| Formula | Symmetry | observed | Functional | Result |
|---|---|---|---|---|
| Ba2BiNbO6 | R-3, #148 | - | r²SCAN shifted to the HSE06 gap | refractive index n (λ → ∞) 2.26; high-frequency dielectric constant 5.10; index of refraction at 589 nm 2.35; double refraction at long wavelengths 0.019; Δn at 589 nm 0.014; Abbe coefficient 17 |
| Y2MgCoO6 | R-3, #148 | - | r²SCAN+U shifted to the HSE06 gap | refractive index n (λ → ∞) 2.28; high-frequency dielectric constant 5.21; index of refraction at 589 nm 2.43; double refraction at long wavelengths 0.029; Δn at 589 nm 0.008; photon energy at which the direct absorption coefficient reaches 1 μm⁻¹ 2.79 eV |
| Li6CuB4O10 | P-1, #2 | - | r²SCAN shifted to the HSE06 gap | refractive index n (λ → ∞) 1.58; high-frequency dielectric constant 2.49; index of refraction at 589 nm 1.59; double refraction at long wavelengths 0.129; Δn at 589 nm 0.138; Abbe coefficient 63 |
| CsAuBr2 | R-3m, #166 | - | r²SCAN+rVV10 shifted to the HSE06 gap | refractive index n (λ → ∞) 1.59; high-frequency dielectric constant 2.53; index of refraction at 589 nm 1.62; double refraction at long wavelengths 0.183; Δn at 589 nm 0.201; Abbe coefficient 31 |
| AgCoScF6 | P-31c | - | r²SCAN+U shifted to the HSE06 gap | refractive index n (λ → ∞) 1.53; high-frequency dielectric constant 2.35; index of refraction at 589 nm 1.55; double refraction at long wavelengths 0.031; Δn at 589 nm 0.031; Abbe coefficient 60 |
| C6H12N2O7P2 | P-1, #2 | - | r²SCAN+rVV10 shifted to the HSE06 gap | refractive index n (λ → ∞) 1.65; high-frequency dielectric constant 2.74; index of refraction at 589 nm 1.68; double refraction at long wavelengths 0.181; Δn at 589 nm 0.200; Abbe coefficient 38 |
| BiIn2GaS6 | C2/c, #15 | - | r²SCAN+rVV10 shifted to the HSE06 gap | refractive index n (λ → ∞) 2.64; high-frequency dielectric constant 6.97; index of refraction at 589 nm 2.89; double refraction at long wavelengths 0.106; Δn at 589 nm 0.156; photon energy at which the direct absorption coefficient reaches 1 μm⁻¹ 2.75 eV |
| ScNb3Se6 | P63/mcm | - | r²SCAN shifted to the HSE06 gap | refractive index n (λ → ∞) 3.68; high-frequency dielectric constant 13.5; index of refraction at 589 nm 4.32; double refraction at long wavelengths 0.478; Δn at 589 nm 0.857; photon energy at which the direct absorption coefficient reaches 1 μm⁻¹ 1.17 eV |
| C18H14F4N2O2 | P-1 | - | r²SCAN+rVV10 shifted to the HSE06 gap | refractive index n (λ → ∞) 1.75; high-frequency dielectric constant 3.06; index of refraction at 589 nm 1.79; double refraction at long wavelengths 0.397; Δn at 589 nm 0.436; Abbe coefficient 26 |
| ZnGaF6 | R-3, #148 | - | r²SCAN shifted to the HSE06 gap | refractive index n (λ → ∞) 2.43; high-frequency dielectric constant 5.91; double refraction at long wavelengths 1.144; Δn at 589 nm 0.854; photon energy at which the direct absorption coefficient reaches 1 μm⁻¹ 1.29 eV |
| Mg2SBr2 | R-3m | - | r²SCAN+rVV10 shifted to the HSE06 gap | refractive index n (λ → ∞) 1.99; high-frequency dielectric constant 3.96; index of refraction at 589 nm 2.04; double refraction at long wavelengths 0.023; Δn at 589 nm 0.027; Abbe coefficient 30 |
| Ca2FeWO6 | P-1 | - | r²SCAN+U shifted to the HSE06 gap | refractive index n (λ → ∞) 2.21; high-frequency dielectric constant 4.89; index of refraction at 589 nm 2.43; double refraction at long wavelengths 0.077; Δn at 589 nm 0.279; photon energy at which the direct absorption coefficient reaches 1 μm⁻¹ 2.20 eV |
| C26H16F8P2 | P-1 | - | r²SCAN+rVV10 shifted to the HSE06 gap | refractive index n (λ → ∞) 1.79; high-frequency dielectric constant 3.21; index of refraction at 589 nm 1.84; double refraction at long wavelengths 0.232; Δn at 589 nm 0.267; Abbe coefficient 21 |
| Rb2Ti4H3F21 | P-1 | - | r²SCAN shifted to the HSE06 gap | refractive index n (λ → ∞) 1.48; high-frequency dielectric constant 2.19; index of refraction at 589 nm 1.49; double refraction at long wavelengths 0.015; Δn at 589 nm 0.016; Abbe coefficient 51 |
| FeV(PO4)2F2 | P-1, #2 | - | r²SCAN+U shifted to the HSE06 gap | refractive index n (λ → ∞) 2.11; high-frequency dielectric constant 4.47; index of refraction at 589 nm 2.39; double refraction at long wavelengths 0.434; Δn at 589 nm 0.752; photon energy at which the direct absorption coefficient reaches 1 μm⁻¹ 2.47 eV |
| C11H16Cu3N6OS3 | P-1 | - | r²SCAN+rVV10 shifted to the HSE06 gap | refractive index n (λ → ∞) 1.90; high-frequency dielectric constant 3.61; index of refraction at 589 nm 2.01; double refraction at long wavelengths 0.389; Δn at 589 nm 0.440; photon energy at which the direct absorption coefficient reaches 1 μm⁻¹ 2.22 eV |
| CaAl12Si4O27 | P-3, #147 | - | r²SCAN shifted to the HSE06 gap | refractive index n (λ → ∞) 1.71; high-frequency dielectric constant 2.92; index of refraction at 589 nm 1.72; double refraction at long wavelengths 0.002; Δn at 589 nm 0.002; Abbe coefficient 90 |
| Rb3PrBi2Se6 | C2/m, #12 | - | r²SCAN+rVV10 shifted to the HSE06 gap | refractive index n (λ → ∞) 2.69; high-frequency dielectric constant 7.21; index of refraction at 589 nm 3.01; double refraction at long wavelengths 0.238; Δn at 589 nm 0.380; photon energy at which the direct absorption coefficient reaches 1 μm⁻¹ 2.94 eV |
| Na2SrHgF8 | P2/m, #10 | - | r²SCAN shifted to the HSE06 gap | refractive index n (λ → ∞) 2.10; high-frequency dielectric constant 4.40; index of refraction at 589 nm 1.77; double refraction at long wavelengths 0.469; Δn at 589 nm 0.777; photon energy at which the direct absorption coefficient reaches 1 μm⁻¹ 1.08 eV |
| ZrMoO5 | C2/c, #15 | - | r²SCAN shifted to the HSE06 gap | refractive index n (λ → ∞) 1.98; high-frequency dielectric constant 3.92; index of refraction at 589 nm 2.04; double refraction at long wavelengths 0.146; Δn at 589 nm 0.165; Abbe coefficient 23 |
| barium tetrachloroaluminate | P2/c, #13 | - | r²SCAN+rVV10 shifted to the HSE06 gap | refractive index n (λ → ∞) 1.64; high-frequency dielectric constant 2.69; index of refraction at 589 nm 1.66; double refraction at long wavelengths 0.004; Δn at 589 nm 0.005; Abbe coefficient 50 |
| Hg2SiF6 | P-1, #2 | - | r²SCAN+rVV10 shifted to the HSE06 gap | refractive index n (λ → ∞) 1.77; high-frequency dielectric constant 3.15; index of refraction at 589 nm 1.83; double refraction at long wavelengths 0.295; Δn at 589 nm 0.368; Abbe coefficient 19 |
| AcCuAsH | P3m1, #156 | - | r²SCAN shifted to the HSE06 gap | refractive index n (λ → ∞) 3.52; high-frequency dielectric constant 12.4; index of refraction at 589 nm 4.86; double refraction at long wavelengths 0.033; Δn at 589 nm 0.839; photon energy at which the direct absorption coefficient reaches 1 μm⁻¹ 1.60 eV |
| Cs2Pu3RuO12 | C2/m, #12 | - | r²SCAN shifted to the HSE06 gap | refractive index n (λ → ∞) 2.40; high-frequency dielectric constant 5.74; index of refraction at 589 nm 2.83; double refraction at long wavelengths 0.130; Δn at 589 nm 0.307; photon energy at which the direct absorption coefficient reaches 1 μm⁻¹ 2.03 eV |
| TlCaMnCl5 | C2/c, #15 | - | r²SCAN+U+rVV10 shifted to the HSE06 gap | refractive index n (λ → ∞) 1.76; high-frequency dielectric constant 3.10; index of refraction at 589 nm 1.79; double refraction at long wavelengths 0.035; Δn at 589 nm 0.038; Abbe coefficient 33 |
| LiCuGeF6 | P-31c, #163 | - | r²SCAN shifted to the HSE06 gap | refractive index n (λ → ∞) 1.53; high-frequency dielectric constant 2.36; index of refraction at 589 nm 1.57; double refraction at long wavelengths 0.006; Δn at 589 nm 0.011; photon energy at which the direct absorption coefficient reaches 1 μm⁻¹ 2.82 eV |
| Ba3Zn5Sc2O11 | F-43m, #216 | - | r²SCAN shifted to the HSE06 gap | refractive index n (λ → ∞) 1.95; high-frequency dielectric constant 3.79; index of refraction at 589 nm 1.99; Abbe coefficient 33; photon energy at which the direct absorption coefficient reaches 1 μm⁻¹ 4.17 eV; computed energy difference ΔE (absorption onset minus band gap) 0.01 eV |
| Bi2O3 | Fdd2 | Bi2O3 (cubic): refractive index 2.42 (at 589 nm) | r²SCAN shifted to the HSE06 gap | refractive index n (λ → ∞) 2.42; high-frequency dielectric constant 5.85; index of refraction at 589 nm 2.57; double refraction at long wavelengths 0.153; Δn at 589 nm 0.215; Abbe coefficient 12 |
| HfSnS4 | P2/m, #10 | - | r²SCAN+rVV10 shifted to the HSE06 gap | refractive index n (λ → ∞) 2.76; high-frequency dielectric constant 7.61; index of refraction at 589 nm 3.24; double refraction at long wavelengths 0.380; Δn at 589 nm 0.992; photon energy at which the direct absorption coefficient reaches 1 μm⁻¹ 1.87 eV |
| RbGaP4O12 | C2/m, #12 | - | r²SCAN shifted to the HSE06 gap | refractive index n (λ → ∞) 1.53; high-frequency dielectric constant 2.34; index of refraction at 589 nm 1.54; double refraction at long wavelengths 0.015; Δn at 589 nm 0.016; Abbe coefficient 82 |
| Na2Li2SrBi2 | R-3m, #166 | - | r²SCAN+rVV10 shifted to the HSE06 gap | refractive index n (λ → ∞) 3.08; high-frequency dielectric constant 9.49; index of refraction at 589 nm 4.23; double refraction at long wavelengths 0.108; Δn at 589 nm 0.369; photon energy at which the direct absorption coefficient reaches 1 μm⁻¹ 1.07 eV |
| LiAg2CeCl8 | P2/m, #10 | - | r²SCAN+rVV10 shifted to the HSE06 gap | refractive index n (λ → ∞) 3.61; high-frequency dielectric constant 13.0; index of refraction at 589 nm 1.72; double refraction at long wavelengths 3.153; Δn at 589 nm 0.591; photon energy at which the direct absorption coefficient reaches 1 μm⁻¹ 0.33 eV |